Computed values

Crystal, Space group, Functional, Cell volume (Z = 4) [Å³]
CaZrTe₃, Pnma, GGA-PBE, 628.5